Q: What does CHGNet 0.3.0 (machine-learned potential) give for cubic perovskite SrFeO3 (space group Pm-3m)?
A: The cell volume V (5 atoms) is 60.00 Å³.